At the r2SCAN level, Ti2NbAlC [P4/mmm] shows a maximum ρλ over the transport axes of 38.8 ×10⁻¹⁶ Ω m². According to r2SCAN, YHf2Cu6 [P6/mmm, hexagonal] has a maximum ρλ over the transport axes of 12.4 ×10⁻¹⁶ Ω m². According to r2SCAN, SrCu2Ga2Al [Cmcm, orthorhombic] has a maximum ρλ over the transport axes of 45.2 ×10⁻¹⁶ Ω m². At the r2SCAN level, Rh5Be7 [Immm, orthorhombic] shows a maximum ρλ over the transport axes of 15.3 ×10⁻¹⁶ Ω m².